compound & symmetry & case & functional & remark & result \\
\hline
I-42d ZnSnSb2(100) on F-43m CdTe(100), fit 2 & - & - & r2SCAN+rVV10 & - & W$_{sep}$ 1.07 J m⁻²; d$_{min}$ across the interface 2.69 angstrom \\
ordered GaP$_{0.2}$As$_{0.8}$ & Imm2 & - & GFN1-xTB (tight binding) & - & θ$_{D}$ from elastic constants 293.3 K \\
NaGeAs & P6$_{3}$mc & - & DFT-PBEsol & doubtful: the gap is so narrow that the bands may be inverted & harmonic mean of the directional hole effective masses 0.357 m0 \\
ZrMo7 & P4/mmm & - & r2SCAN with the coupling to phonons & - & γ (r2SCAN) 14.78 mJ/(mol K²) \\
face-centered cubic Au (111)/orthorhombic GeAsSe (001) interface & - & - & r2SCAN+rVV10 & - & minimum atom–atom distance between film and substrate 2.67 angstrom; interfacial dipole 0.831 eV \\
HfZrO4 & Pc & Ga on Hf's site next to Sr on Hf's site, an ordered alloy & DFT (r2SCAN) & - & metastable trap level E$_{t}$ − E$_{v}$ (3-/2-) 0.83 eV \\
ordered Mg$_{0.75}$Zn$_{0.25}$Cu$_{2}$ & R3m & - & DFT (r2SCAN) & - & volume-normalized absorption cross section of a small nanosphere in water (400–700 nm) 23 μm²/μm³; volume-normalized absorption cross section of a small nanosphere in water (700–1350 nm) 1.4 μm²/μm³ \\
Pt(SO4)2 & C2/m & electrons & r2SCAN + SOC & - & Seebeck coefficient S at T = 900 K and doping concentration 1e+18 cm⁻³ -788 uV/K; Seebeck coefficient S at T = 900 K and doping concentration 1e+19 cm⁻³ -589 uV/K; Seebeck coefficient S at T = 900 K and doping concentration 1e+20 cm⁻³ -392 uV/K; Seebeck coefficient S at T = 900 K and doping concentration 1e+21 cm⁻³ -197 uV/K \\
TiNbAs$_{2}$ & P$\bar{3}$m1 & - & DFT (r2SCAN) & - & number of electrons in occupied 3d states per Ti atom 2.9; band center ε_3d − E$_{F}$ of occupied Ti states -2.22 eV; number of electrons in occupied 4d states per Nb atom 4.3; band center ε_4d − E$_{F}$ of occupied Nb states -2.82 eV; number of electrons in occupied 4s states per As atom 1.5; band center ε_4s − E$_{F}$ of occupied As states -11.68 eV \\
SrGa$_{2}$Te$_{2}$Se$_{2}$ & Cccm & temp. 300 K & r2SCAN+rVV10 & - & median heat-carrier speed in the most thermally conductive direction 1.5 km s⁻¹; κ-weighted median phonon lifetime for transport along the most conductive direction 11 ps \\
Li$_{5}$Sn$_{2}$ & R$\bar{3}$m & - & DFT (r2SCAN) & - & volume-normalized absorption cross section of a small nanosphere in water (400–700 nm) 10 μm²/μm³; volume-normalized absorption cross section of a small nanosphere in water (700–1350 nm) 13 μm²/μm³ \\
wurtzite GaN & P63mc & In on Ga's site next to interstitial F & hybrid DFT (HSE06) & In_Ga–F_i can rearrange into a lower defect; F_i can rearrange into a lower defect & binding energy (E$_{F}$ at midgap, positive means attraction) 0.24 eV; binding energy (E$_{F}$ at the CBM, positive means attraction) 0.24 eV; binding energy (neutral pair from neutral constituents, positive means attraction) 0.12 eV \\
Rb$_{2}$CdPb & Cmcm & - & HSE06+D3 & - & formation energy from the elements -0.17 eV atom⁻¹ \\
Ba$_{2}$TlInBr$_{5}$Cl & P1 & - & r2SCAN+SOC & doubtful & harmonic mean of the directional hole effective masses 2.014 m0 \\
Zr$_{5}$NO$_{2}$ & C2/c & - & MVS & - & N(E) within ~0.4 eV of E$_{F}$ 0.416 states/eV per atom \\
ordered Cs$_{0.5}$Na$_{0.5}$FeI$_{4}$ & P$\bar{3}$ & - & r2SCAN+U+rVV10 & - & computed bandgap 1.60 eV \\